DFT results

| formula | space group | method | result |
|---|---|---|---|
| In₂Po₃ | Imm2, No. 44 | r2SCAN+rVV10 | imaginary dielectric function ε2 (interband only) at 3 eV 9.4; imaginary dielectric function ε2 (interband only) at 5 eV 9.2 |
| Mo₆TaTi | P4/mmm, No. 123 | r²SCAN | imaginary dielectric function ε2 (interband only) at 0.5 eV 61; imaginary dielectric function ε2 (interband only) at 0.75 eV 44; imaginary dielectric function ε2 (interband only) at 1 eV 37; imaginary dielectric function ε2 (interband only) at 1.25 eV 37; imaginary dielectric function ε2 (interband only) at 1.5 eV 34; imaginary dielectric function ε2 (interband only) at 2 eV 26 |
| Co₄FeIr | P4/mmm, No. 123 | r²SCAN | imaginary dielectric function ε2 (interband only) at 0.5 eV 77; imaginary dielectric function ε2 (interband only) at 0.75 eV 57; imaginary dielectric function ε2 (interband only) at 1 eV 40; imaginary dielectric function ε2 (interband only) at 1.25 eV 27; imaginary dielectric function ε2 (interband only) at 1.5 eV 21; imaginary dielectric function ε2 (interband only) at 2 eV 15 |
| YMgGa3 | I-4m2 | r²SCAN | imaginary dielectric function ε2 (interband only) at 3 eV 21; imaginary dielectric function ε2 (interband only) at 5 eV 6.3 |
| NiRh₂Si₃Y₂ | Amm2, No. 38 | r²SCAN | imaginary dielectric function ε2 (interband only) at 0.5 eV 58; imaginary dielectric function ε2 (interband only) at 0.75 eV 37; imaginary dielectric function ε2 (interband only) at 1 eV 32; imaginary dielectric function ε2 (interband only) at 1.25 eV 26; imaginary dielectric function ε2 (interband only) at 1.5 eV 19; imaginary dielectric function ε2 (interband only) at 2 eV 15 |
| CaIrSn | Pnma, No. 62 | r²SCAN | imaginary dielectric function ε2 (interband only) at 3 eV 9.2; imaginary dielectric function ε2 (interband only) at 5 eV 6.8 |
| Fe2IrB | Cmcm | r²SCAN | imaginary dielectric function ε2 (interband only) at 0.5 eV 74; imaginary dielectric function ε2 (interband only) at 0.75 eV 56; imaginary dielectric function ε2 (interband only) at 1 eV 43; imaginary dielectric function ε2 (interband only) at 1.25 eV 35; imaginary dielectric function ε2 (interband only) at 1.5 eV 31; imaginary dielectric function ε2 (interband only) at 2 eV 26 |
| O₂PdRh | R3̄m, No. 166 | r²SCAN | imaginary dielectric function ε2 (interband only) at 3 eV 9.3; imaginary dielectric function ε2 (interband only) at 5 eV 4.5 |
| CaAu2Zn2Ga | P-3m1 | r²SCAN | imaginary dielectric function ε2 (interband only) at 3 eV 9.4; imaginary dielectric function ε2 (interband only) at 5 eV 4.9 |
| AlCaPd₃ | Cm, No. 8 | r²SCAN | imaginary dielectric function ε2 (interband only) at 3 eV 9.9; imaginary dielectric function ε2 (interband only) at 5 eV 5.2 |
| AsLaO | P2₁/m, No. 11 | r²SCAN | imaginary dielectric function ε2 (interband only) at 3 eV 5.0; imaginary dielectric function ε2 (interband only) at 5 eV 8.7 |
| Al₂Pt₂RhSnY₃ | Amm2, No. 38 | r²SCAN | imaginary dielectric function ε2 (interband only) at 3 eV 13; imaginary dielectric function ε2 (interband only) at 5 eV 8.9 |
| tetragonal palladium monoxide | P4₂/mmc, No. 131 | r²SCAN | imaginary dielectric function ε2 (interband only) at 0.5 eV 4.6; imaginary dielectric function ε2 (interband only) at 0.75 eV 1.6; imaginary dielectric function ε2 (interband only) at 1 eV 0.96; imaginary dielectric function ε2 (interband only) at 1.25 eV 0.92; imaginary dielectric function ε2 (interband only) at 1.5 eV 3.7; imaginary dielectric function ε2 (interband only) at 2 eV 11 |
| CaScZn₁₀ | Pmmm, No. 47 | r²SCAN | imaginary dielectric function ε2 (interband only) at 3 eV 20; imaginary dielectric function ε2 (interband only) at 5 eV 6.2 |
| ordered Nb₃In₀.₂₅Ga₀.₇₅ | Pmmm, No. 47 | r²SCAN | imaginary dielectric function ε2 (interband only) at 3 eV 23; imaginary dielectric function ε2 (interband only) at 5 eV 10 |
| Ni₂RuY₄ | C2/m, No. 12 | r²SCAN | imaginary dielectric function ε2 (interband only) at 0.5 eV 55; imaginary dielectric function ε2 (interband only) at 0.75 eV 43; imaginary dielectric function ε2 (interband only) at 1 eV 33; imaginary dielectric function ε2 (interband only) at 1.25 eV 24; imaginary dielectric function ε2 (interband only) at 1.5 eV 19; imaginary dielectric function ε2 (interband only) at 2 eV 18 |
| Ca2Pd4Ge3 | Cmce | r²SCAN | imaginary dielectric function ε2 (interband only) at 0.5 eV 73; imaginary dielectric function ε2 (interband only) at 0.75 eV 52; imaginary dielectric function ε2 (interband only) at 1 eV 39; imaginary dielectric function ε2 (interband only) at 1.25 eV 29; imaginary dielectric function ε2 (interband only) at 1.5 eV 19; imaginary dielectric function ε2 (interband only) at 2 eV 13 |
| AsCu₂S₃ | Cmc2₁, No. 36 | r²SCAN | imaginary dielectric function ε2 (interband only) at 0.5 eV 7.9; imaginary dielectric function ε2 (interband only) at 0.75 eV 8.0; imaginary dielectric function ε2 (interband only) at 1 eV 8.4; imaginary dielectric function ε2 (interband only) at 1.25 eV 5.6; imaginary dielectric function ε2 (interband only) at 1.5 eV 4.6; imaginary dielectric function ε2 (interband only) at 2 eV 1.2 |
| TaW4Mo5 | P4/mmm | r²SCAN | imaginary dielectric function ε2 (interband only) at 3 eV 24; imaginary dielectric function ε2 (interband only) at 5 eV 23 |
| Fe₆GeTi | P4/mmm, No. 123 | r²SCAN | imaginary dielectric function ε2 (interband only) at 3 eV 19; imaginary dielectric function ε2 (interband only) at 5 eV 8.1 |
| GaIrTi | P6̄2m, No. 189 | r²SCAN | imaginary dielectric function ε2 (interband only) at 3 eV 16; imaginary dielectric function ε2 (interband only) at 5 eV 14 |
| MgAgGa3 | P21/m | r²SCAN | imaginary dielectric function ε2 (interband only) at 3 eV 14; imaginary dielectric function ε2 (interband only) at 5 eV 2.8 |
| B₆Ti₄V | Cmmm, No. 65 | r²SCAN | imaginary dielectric function ε2 (interband only) at 0.5 eV 43; imaginary dielectric function ε2 (interband only) at 0.75 eV 36; imaginary dielectric function ε2 (interband only) at 1 eV 30; imaginary dielectric function ε2 (interband only) at 1.25 eV 31; imaginary dielectric function ε2 (interband only) at 1.5 eV 26; imaginary dielectric function ε2 (interband only) at 2 eV 17 |
| Ba2Pt4Ga3Ge | P-4m2 | r²SCAN | imaginary dielectric function ε2 (interband only) at 0.5 eV 70; imaginary dielectric function ε2 (interband only) at 0.75 eV 38; imaginary dielectric function ε2 (interband only) at 1 eV 39; imaginary dielectric function ε2 (interband only) at 1.25 eV 31; imaginary dielectric function ε2 (interband only) at 1.5 eV 21; imaginary dielectric function ε2 (interband only) at 2 eV 15 |